{"compound": "GeSi7", "space_group": "Amm2", "method": "GGA-PBEsol", "frequency of the lowest Γ-point optical mode (negative values denote imaginary frequencies) [cm-1]": 86.71, "coefficient of linear expansion at 300 K averaged over the three principal axes [10⁻⁶/K]": 2.660, "average Grüneisen parameter at 300 K": 0.436, "heat capacity Cp at 300 K [J/(mol K)]": 163.12, "third-law entropy at 298.15 K [J/(mol K)]": 169.12}
{"compound": "FeRu5Ga6", "space_group": "Immm", "method": "r²SCAN", "ΔE_hull [meV atom⁻¹]": 32, "atomization energy per atom [eV/atom]": 4.75, "density of states at the Fermi level [per eV per atom]": 0.29, "γ_band [mJ/(mol K²)]": 8.0, "calculated density [g/cm³]": 10.01}
{"compound": "Sc₃Co₈Al", "space_group": "R3m", "method": "r²SCAN", "ΔE_hull [meV atom⁻¹]": 24, "atomization energy per atom [eV/atom]": 4.73, "density of states at the Fermi level [per eV per atom]": 1.05, "γ_band [mJ/(mol K²)]": 29.6, "calculated density [g/cm³]": 6.56}
{"compound": "ZrPd₂Au", "space_group": "I4/mmm", "system": "(100) facet, d_slab = 6.0 Å", "method": "PBEsol+DMFT", "Sommerfeld coefficient γ [mJ/(mol K²)]": 11.700}
{"compound": "CaRhPdSn", "space_group": "F4̄3m", "method": "r²SCAN", "ΔE_hull [meV atom⁻¹]": 109, "atomization energy per atom [eV/atom]": 4.32, "density of states at the Fermi level [per eV per atom]": 0.67, "γ_band [mJ/(mol K²)]": 6.28, "calculated density [g/cm³]": 8.38, "formation energy E_f calculated with spin–orbit coupling (SOC) [eV/atom]": -0.590}
{"compound": "Cr₂Ru₃Rh₃Zn₄", "space_group": "Pmmm", "method": "PBEsol+DMFT", "Sommerfeld coefficient γ [mJ/(mol K²)]": 50.33}
{"compound": "Al₅PtNi₂", "space_group": "I4/mmm", "method": "PBEsol+DMFT", "Sommerfeld coefficient γ [mJ/(mol K²)]": 4.856}
{"compound": "Sc₂AlSi", "space_group": "Amm2", "method": "r²SCAN", "ΔE_hull [meV atom⁻¹]": 55, "atomization energy per atom [eV/atom]": 4.74, "density of states at the Fermi level [per eV per atom]": 0.58, "γ_band [mJ/(mol K²)]": 5.48, "calculated density [g/cm³]": 3.07}